Q: What does r²SCAN give for Ca4RuO6 [R-3c, No. 167]?
A: The total magnetic moment is 0.00 μB per formula unit.

Task: estimate the r²SCAN result for Ti4VMoC3N3 [P63/mmc, No. 194].
Answer: magnetic moment per formula unit 0.00 μB

Q: What does PBEsol give for FePdPt2 [I4/mmm] (remark: another spin order may be lower)?
A: The magnetic moment per formula unit is 3.87 μB.

Task: estimate the r2SCAN+U result for Co2MnSiO6 [P-1, No. 2] (remark: the magnetic order is undecided).
Answer: total magnetic moment per formula unit 3.0 Bohr magnetons

Task: estimate the PBEsol result for Sr2RuSnO6 [P4/mmm, No. 123] (remark: another spin order may be lower).
Answer: total magnetic moment 1.71 μB/formula unit

Task: estimate the r²SCAN result for Y10NiAl3 [P63/mmc, No. 194] (remark: the magnetic order is undecided).
Answer: total magnetic moment 2.27 μB per formula unit

Task: estimate the r²SCAN result for Sr8Ir4Co3Pt [R3m, No. 160] (remark: another spin order may be lower).
Answer: net moment 6.55 μB/formula unit

Q: What does PBEsol+SOC give for VFeCoGa [F-43m, No. 216] (remark: other calculations of this phase find no net moment)?
A: The net moment per formula unit is 0.98 μB.

Task: estimate the r²SCAN result for Rb4KFe3O6 [I-42d, No. 122] (remark: another spin order may be lower).
Answer: magnetic moment per formula unit 3.00 μB

Task: estimate the rev-vdW-DF2 result for VRuPtAu [Pmmm, No. 47].
Answer: net magnetic moment 0.46 μB per formula unit

Q: What does r²SCAN give for Ca2GaON [P4/nmm, No. 129]?
A: The net moment per formula unit is 0.00 μB.

Task: estimate the r²SCAN result for BaOs2P2 [I4/mmm, No. 139].
Answer: magnetic moment per formula unit 0.00 μB

Task: estimate the r²SCAN result for TiVGaC [Pnma].
Answer: magnetic moment per formula unit 0.00 μB

Task: estimate the r²SCAN result for Ca2HfSe4 [I-42d, No. 122].
Answer: total spin moment 0.00 μB/formula unit

Task: estimate the PBEsol result for Ba2CeRuO6 [Fm-3m, No. 225] (remark: other calculations of this phase find no net moment).
Answer: net moment per formula unit 2.0 μB

Task: estimate the r²SCAN result for K6TiMn2F18 [P-3m1, No. 164] (remark: another spin order may be lower).
Answer: magnetic moment per formula unit 5.99 μB

Q: What does r²SCAN give for Fe14AlSi [P4/mmm, No. 123]?
A: The net moment is 35.45 μB/formula unit.

Q: What does r²SCAN give for CrFe2Pt8 [C2/m, No. 12]?
A: The net magnetic moment is 5.12 μB per formula unit.

Q: What does HSEsol give for PbBi2MgTi2O9 [P1]?
A: The total spin moment is 0.00 μB per formula unit.

Q: What does r²SCAN give for Cr5B4 [Pmmn, No. 59]?
A: The total spin moment is 0.00 μB/formula unit.

Q: What does r2SCAN+U give for Li6Mn5O10 [Cm, No. 8]?
A: The total magnetic moment is 0.00 μB/formula unit.

Task: estimate the r²SCAN result for Sc3S2 [R-3m, No. 166].
Answer: total spin moment 0.84 μB per formula unit

Task: estimate the vdW-DF3-opt2 result for orthorhombic InS.
Answer: total magnetic moment 0.00 μB/formula unit

Task: estimate the r²SCAN result for Sc6Ru4FeCo [P4/mmm, No. 123] (remark: another spin order may be lower).
Answer: net magnetic moment 2.54 μB/formula unit